* CsNaSe (space group P4/nmm): the relaxation of a second structure type (r2SCAN+rVV10) computed change of the functional's gap to the half-Heusler form 0.10 eV, change of volume to the half-Heusler form 1.0 %